Ti7SiN8 (Fm-3m) by r²SCAN → heat capacity C_p at 300 K 307 J/(mol K), specific heat (300 K) 0.645 kJ/(kg K), electronic heat capacity 5 J/(mol K)
Ti2GaN (P63/mmc) by r²SCAN → heat capacity C_p at 300 K 83.2 J/(mol K), specific heat (300 K) 0.463 kJ/(kg K), electronic heat capacity 1.2 J/(mol K)
cubic Ni20Ga3B6 (nickel gallium boride) (Fm-3m) by r²SCAN → heat capacity C_p at 300 K 638 J/(mol K), specific heat (300 K) 0.440 kJ/(kg K), electronic heat capacity 9 J/(mol K)
tetragonal intermetallic TiAl3 (I4/mmm) by r²SCAN → heat capacity C_p at 300 K 89.2 J/(mol K), specific heat (300 K) 0.691 kJ/(kg K), electronic heat capacity 0.8 J/(mol K)
orthorhombic TiPtSi (titanium platinum silicide) (Pnma) by r²SCAN → heat capacity C_p at 300 K 68.1 J/(mol K), specific heat (300 K) 0.251 kJ/(kg K), electronic heat capacity 0.6 J/(mol K)
Ti2GeSi3 (C2221) by r²SCAN → heat capacity C_p at 300 K 135.0 J/(mol K), specific heat (300 K) 0.534 kJ/(kg K), electronic heat capacity 1.2 J/(mol K)
cubic intermetallic NiCu3 (Pm-3m) by r²SCAN → heat capacity C_p at 300 K 96.8 J/(mol K), specific heat (300 K) 0.389 kJ/(kg K), electronic heat capacity 1.6 J/(mol K)